Computed values

At the vdW-DF3-opt1 level, Si4GeSn3 (Pmm2) (+1.6% biaxial strain in the (010) plane) shows a density of states within about 0.2 eV of the Fermi energy of 0.052 states/eV per atom. At the optPBE-vdW level, TaHfV2N4 (Pmm2) (on the lattice of TaNbV2N4) shows a density of states within about 0.2 eV of the Fermi energy of 0.542 states/eV per atom. According to N12, Rh3Ag (Cmmm) (on the lattice of Pd3Ag) has a density of states within about 0.2 eV of the Fermi energy of 1.942 states/eV per atom and an average band velocity magnitude at E_F of 2.747 10⁵ m/s. According to rVV10, AgGeSeS2 (C2/m) (+3% biaxial strain in the (001) plane) has a density of states within about 0.2 eV of the Fermi energy of 0.599 states/eV per atom, an energy difference ΔE with respect to the unstrained lattice of 5.834 meV/atom and a mean biaxial stress (tension positive) of 1.295 GPa. According to OFR2, TiRuIrSn (I-4m2) has a density of states within about 0.2 eV of the Fermi energy of 0.308 states/eV per atom and an average band velocity magnitude at E_F of 5.992 10⁵ m/s. At the LDA level, Si2Te (Cmcm) (at 8 GPa) shows a density of states within about 0.2 eV of the Fermi energy of 0.267 states/eV per atom. At the HSEsol+SOC level, Cr2MoVN4 (P3m1) (+1.6% biaxial strain in the (0001) plane) shows a density of states within about 0.2 eV of the Fermi energy of 0.332 states/eV per atom, an energy difference ΔE with respect to the unstrained lattice of 10.96 meV/atom and a mean biaxial stress (tension positive) of 12.62 GPa. At the PBEsol+SOC level, Sc2RuFe (P4/mmm) shows a density of states within about 0.2 eV of the Fermi energy of 1.201 states/eV per atom, a maximum local spin moment of 1.498 μB and a maximum absolute local orbital moment of 0.070 μB. According to TM, D022 VAl3 (I4/mmm) (+4.5% shear strain between [100] and [001]) has a density of states within about 0.2 eV of the Fermi energy of 0.236 states/eV per atom, an average band velocity magnitude at E_F of 1.993 10⁵ m/s, an energy difference ΔE with respect to the unstrained lattice of 10.46 meV/atom and a σ_shear of 5.101 GPa. According to r2SCAN, CGe7 (P3m1) has a density of states within about 0.2 eV of the Fermi energy of 0.058 states/eV per atom. According to HISS, VRh (Cmmm) (+4.5% biaxial strain in the (100) plane, other dimensions held) has a density of states within about 0.2 eV of the Fermi energy of 0.295 states/eV per atom, an average band velocity magnitude at E_F of 2.454 10⁵ m/s, an energy difference ΔE with respect to the unstrained lattice of 94.59 meV/atom and a mean biaxial stress (tension positive) of 22.82 GPa. According to r2SCAN, Au2InBi2 (P21/m) (remark: doubtful) has a density of states within about 0.2 eV of the Fermi energy of 0.344 states/eV per atom.